Calculated properties

With r2SCAN+rVV10, we obtain for Rh2AgZn3 (space group Cmmm) a magnetic moment of 0.00 μB per formula unit.
With GGA-PBE, we obtain for FeOs2Be3 (space group P63/mmc) a magnetic moment of 0.32 μB per formula unit.